Task: estimate the r2SCAN+U result for K₂Cu₃ZrF₁₂ in C2.
Answer: heat of formation -2.7 eV atom⁻¹

Task: estimate the r2SCAN+rVV10 result for C₁₂H₁₂HoNaO₁₂(001) in C222₁ (2 H (out of CH₂) termination above O, O, O, C (out of CH₂) and H, from the bulk band edges) (remark: 4f levels left out).
Answer: surface ionization potential (IP) 6.4 eV

Task: estimate the r2SCAN with HSE06 band edges result for BaCu2O2 in I41/amd.
Answer: n-type doping limit (E_CBM − E_F) 1.03 eV

Q: What does r2SCAN+rVV10 and r2SCAN give for CdZn₃Te₄ in P4̄3m?
A: The strongest infrared line wavenumber is 175 cm-1, the band strength A of the most intense IR absorption is 741 km/mol, the summed IR intensity ΣI_IR is 1078 km/mol and the largest ω_LO among the polar modes is 198 cm-1.

Task: estimate the r2SCAN result for LaAuZn2Ge in I4mm.
Answer: density of states at the Fermi energy 0.41 per eV per atom

Task: estimate the PBEsol result for ordered Sn₀.₅Ge₀.₅O₂ in I4₁md.
Answer: average volume per atom 11 Å³/atom

Task: estimate the anisotropic Eliashberg theory in r2SCAN result for Sc3Zn3N in Fd-3m.
Answer: T_c (anisotropic Eliashberg, r2SCAN, any SOC correction included) 0.1 K

Task: estimate the r2SCAN+rVV10 result for CsLiAs in C2/m.
Answer: n(Cs 5p) per atom summed over filled states 5.9, DOS-weighted average of E − E_VBM over occupied Cs 5p states -10.06 eV, n(As 4s) per atom summed over filled states 1.7, DOS-weighted average of E − E_VBM over occupied As 4s states -9.76 eV, n(As 4p) per atom summed over filled states 4.4 and DOS-weighted average of E − E_VBM over occupied As 4p states -1.68 eV

Q: What does HSE06 give for ordered Sc₀.₅Ga₀.₂₅Al₀.₂₅N in C2/m (external pressure of 8 GPa)?
A: The computed direct gap E_g,dir is 2.791 eV.

Task: estimate the HSE06 result for WTeSe in C2/m.
Answer: computed bandgap energy 0.0 eV

Q: What does HSE06 give for ordered Cs₀.₅Na₀.₅H in R3m?
A: The computed direct gap E_g,dir is 3.589 eV, the elastic stiffness coefficient c11 is 24.21 GPa, the elastic stiffness coefficient c12 is 12.60 GPa, the elastic stiffness coefficient c13 is 3.18 GPa, the elastic stiffness coefficient c33 is 41.67 GPa and the elastic stiffness coefficient c44 is 2.67 GPa.

Task: estimate the PET-OMat-S+D3(BJ) (machine-learned potential) result for a freestanding sheet of HfSSe (parallel-stacked bilayer, Se on top of Hf).
Answer: binding energy per unit area between the two layers 0.353 J/m²

Q: What does r2SCAN, harmonic give for FeCo₄Ga in C2/m?
A: The maximum phonon frequency (r2SCAN) is 301 cm-1, the r2SCAN minimum phonon frequency ω_min over cell-doubling modes (< 0 if imaginary) is 89 cm-1, the upper-to-lower edge frequency ratio of the lowest phonon band gap (r2SCAN, 1 if no gap) is 1 and the harmonic vibrational heat capacity per unit volume at 298 K calculated with r2SCAN is 3.304 MJ/(m³·K).

Task: estimate the HSE06 result for Nb₅Pd in Cmmm.
Answer: frequency of the lowest Γ-point optical mode (negative values denote imaginary frequencies) 104.8 cm-1

Task: estimate the r2SCAN result for Fe3Ge in Pm-3m (at 600 K).
Answer: third- to second-order force ratio F_3/F_2 in percent at classical thermal displacements 20, four-phonon percentage of the total scattering rate of heat-carrying phonons 17 and coherence contribution to lattice thermal conductivity in percent 5

Task: estimate the r2SCAN result for Ti₃S₄ in P6₃/m.
Answer: electrical resistivity at 300 K 70 uOhm cm

Task: estimate the r2SCAN+rVV10 with HSE06 band edges result for Nd_Ca in ordered Sr₀.₂₅Ca₀.₇₅Te in Cmmm (2b site (0.5, 0, 0)).
Answer: number of unpaired electrons outside 4f shells in charge state +1 0.00 and number of unpaired electrons outside 4f shells in charge state 0 1

Q: What does r2SCAN give for Ba₂ScO₃F in I4mm (absolute temperature 300 K)?
A: The median mean free path of heat-carrying phonons is 22 nm, the median group velocity v_g of the heat carriers is 2.6 km/s and the median relaxation time of heat-carrying phonons is 7.8 ps.

Q: What does r2SCAN give for LiAlSi in F4̄3m?
A: The strongest infrared line wavenumber is 375 cm-1, the band strength A of the most intense IR absorption is 1404 km/mol, the summed IR intensity ΣI_IR is 1449 km/mol and the largest ω_LO among the polar modes is 419 cm-1.

Q: What does r2SCAN give for CaZr₄N₅ in I4/m?
A: The calculated density is 6.39 g/cm3, the energy above the convex hull of competing phases is 25 meV/atom, the cohesive energy (E_coh) is 6.74 eV atom⁻¹ and the N(E_F) is 0.25 per eV per atom.

Q: What does GW (G0W0 from r2SCAN) give for wurtzite CdSe?
A: The computed bandgap energy is 1.8 eV.
Experimentally, it has a band gap of 1.7 eV (hexagonal).

Task: estimate the r2SCAN result for ordered Mg₀.₃₇₅Cd₀.₂₅Zn₀.₃₇₅O in Cm (external pressure of 12 GPa).
Answer: cell parameter a 21.92 Å, b lattice parameter 3.226 Å, unit cell dimension c 5.572 Å, calculated density 5.418 g/cm3, average nearest-neighbor distance ⟨d_NN⟩ 1.943 Å and shortest center-to-vertex distance in the Zn coordination polyhedron 1.914 Å

Task: estimate the r2SCAN+rVV10 with HSE06 band edges result for magnesium chloride (0001) [P3̄m1] with a Li₂CeN₂ (0001) [P3̄m1] overlayer.
Answer: hole barrier from Li₂CeN₂ into MgCl₂ 5.84 eV and electron barrier from MgCl₂ into Li₂CeN₂ 1.52 eV

Task: estimate the HSE06 result for MnAl₆Si₄O₁₉ in P2₁/m.
Answer: computed minimum direct energy gap 2.86 eV